Y4Ni2Ag5 (P2/m, monoclinic) was studied in r2SCAN meta-GGA, where its formation energy relative to the convex hull equals 47 meV/atom, its cohesive energy Ec equals 3.94 eV atom⁻¹, its DOS at the Fermi level equals 0.69 per eV per atom, its Sommerfeld constant without mass enhancement equals 17.8 mJ/(mol K²) and its mass density equals 7.24 g/cm3.